Calculated properties

formula, method, max. spin moment in a sphere (excl. 4f moments) [μB]
Dy-124 (Ba2DyCu4O8), DFT (r2SCAN), 0.47